Calculated properties

At the r²SCAN level, alpha-LiAlH4 (remark: the crystal is unstable) shows a ΔE for H2 release of 0.06 eV per molecule.